Calculated properties

| Compound | Symmetry | Case | Functional | Remark | Result |
|---|---|---|---|---|---|
| NaPd₃Sn₂ | P6mm, No. 183 | - | DFT-r2SCAN | - | volume 20 Å³ per atom |
| Sr₃Mo₂N₆ | Imm2, No. 44 | hole transport | r²SCAN + spin-orbit coupling | The undoped crystal's own electrons and holes change the coefficient by 10 μV/K or more up to 10¹⁸ per cm³ at 900 K, and the second set's often at heavier doping and lower temperature too. Those values hang on the gap, and on giving electrons and holes the same relaxation time. r2SCAN usually makes a gap too narrow. HSE06 gives these bands a gap of 2.00 eV | Seebeck coefficient at 900 K (doping 1e+18 per cm³) 754 μV/K; Seebeck coefficient at 900 K (doping 1e+19 per cm³) 571 μV/K; Seebeck coefficient at 900 K (doping 1e+20 per cm³) 373 μV/K; Seebeck coefficient at 900 K (doping 1e+21 per cm³) 181 μV/K |